Simulation summary

Within PBEsol, Cd7S4SeTe2 in Imm2, No. 44 is found to have a cell volume (Z = 2) of 773.0 Å³ and a volume per atom of 27.61 Å³.
AgRhSe2 in R-3m, No. 166 was studied in HSE06, where its cell volume (hexagonal axes) equals 234.5 Å³ and its number of atoms in the cell equals 12.
Within r2SCAN+rVV10, NaZnSiO3(OH) in P212121 is found to have a cell volume V of 379.2 Å³, a number of formula units Z of 4 and a volume per atom of 11.85 Å³.
Within r2SCAN, AsRhTi in Pnma, No. 62 is found to have a unit cell volume of 179.3 Å³ and a number of formula units Z of 4.
Within SevenNet-l3i5 (machine-learned potential), NaLi3B4O8 in P1 is found to have a volume of the conventional unit cell (16 atoms) of 174.7 Å³.
CaPbS2 in R-3m, No. 166 was studied in MACE-MPA-0 (machine-learned potential), where its unit-cell volume (hexagonal axes, Z = 3) equals 304.2 Å³.
Within r2SCAN, Pd8Pt2V in C2/m, No. 12 is found to have a volume of the conventional unit cell (Z = 2) of 324.9 Å³.
As2BaSnZn in P-3m1, No. 164 was studied in r2SCAN, where its cell volume V equals 280.2 Å³ and its number of formula units Z equals 2.
Mo3V in Immm, No. 71 was studied in PET-MAD-S 1.6 (machine-learned potential), where its unit cell volume equals 120.6 Å³ and its number of atoms in the cell equals 8.
fluorite CdF2 in Fm-3m was studied in PBEsol, where its unit cell volume (Z = 4) equals 156.1 Å³ and its volume per atom equals 13.01 Å³.
CdMg4O5 in I4/mmm, No. 139 was studied in PBEsol, where its unit cell volume equals 206.4 Å³, its number of formula units Z equals 2 and its volume per atom equals 10.32 Å³.
Within SevenNet-0 (machine-learned potential), CN3Nb3Ta in P3m1, No. 156 is found to have a unit cell volume of 109.3 Å³ and a number of atoms in the cell of 8.
Within r2SCAN, GaAlPSb in P3m1 is found to have a cell volume of 98.93 Å³ and a number of atoms in the cell of 4.
Nb2Ti in Cmcm, No. 63 was studied in SCAN+rVV10, where its unit-cell volume equals 209.1 Å³, its number of atoms in the cell equals 12 and its volume per atom equals 17.43 Å³.
Bi2OS2 in C2/m, No. 12 was studied in SevenNet-l3i5+D3(BJ) (machine-learned potential), where its unit cell volume equals 439.9 Å³ and its number of formula units Z equals 4.
Within r2SCAN+U, BaMnO6W in P312, No. 149 is found to have a cell volume of 130.3 Å³ and a number of atoms in the cell of 9.
OPYZn in R-3m, No. 166 was studied in PBEsol, where its unit cell volume (hexagonal axes) equals 384.7 Å³ and its number of formula units Z equals 6.
AlO5W in P-42_1m, No. 113 was studied in r2SCAN+rVV10, where its cell volume (56 atoms) equals 640.1 Å³.
Within HSE03, HfHg3Mn2 in P4/mmm, No. 123 is found to have a unit-cell volume of 118.8 Å³ and a number of atoms in the cell of 6.
Within r2SCAN+U, GeMnO3 in C2/c, No. 15 is found to have a volume of the conventional unit cell of 477.6 Å³ and a number of atoms in the cell of 40.
Within rev-vdW-DF2, C2GePb3 in P3m1, No. 156 is found to have a unit cell volume (Z = 2) of 275.3 Å³.
Within LDA, AlIn3Te4 in I422, No. 97 is found to have a volume of the unit cell of 463.6 Å³, a number of formula units Z of 2 and a volume per atom of 28.97 Å³.
Sr5Zn2Bi in I4/mcm was studied in r2SCAN, where its unit-cell volume (32 atoms) equals 1162 Å³.
NbO4V in Cmmm, No. 65 was studied in PET-OMat-S (machine-learned potential), where its cell volume V equals 139.5 Å³, its number of atoms in the cell equals 12 and its volume per atom equals 11.62 Å³.
Ba2N3ScZr2 in P4/nmm, No. 129 was studied in r2SCAN, where its cell volume equals 432.6 Å³ and its number of formula units Z equals 2.
Ta3NbW4 in P4/mmm was studied in HSE06, where its cell volume V equals 134.0 Å³ and its number of atoms in the cell equals 8.
Within r2SCAN, AsGa2In4P5 in P3m1, No. 156 is found to have a conventional cell volume (Z = 1) of 292.1 Å³.
Within r2SCAN, Al6O12W in R-3, No. 148 is found to have a unit cell volume (hexagonal axes) of 647.5 Å³, a number of formula units Z of 3 and a volume per atom of 11.36 Å³.
Within PET-OMAD-S (machine-learned potential), AlB2-type B2Hf is found to have a unit cell volume of 29.27 Å³, a number of formula units Z of 1 and a volume per atom of 9.755 Å³.
Within MACE-MPA-0+D3(BJ) (machine-learned potential), C20H12F2N4O4 in C2/c, No. 15 (remark: doubtful: it relaxed to a cell whose proportions differ from the given one's by over 8%) is found to have a unit-cell volume (Z = 4) of 1750 Å³ and a volume per atom of 10.42 Å³.
Within PBEsol, CFO3Tl3 in P6_3/m, No. 176 is found to have a unit cell volume of 288.0 Å³ and a number of formula units Z of 2.
Cu4KS3 in P4/mmm, No. 123 was studied in PBEsol, where its volume of the unit cell equals 133.6 Å³ and its number of atoms in the cell equals 8.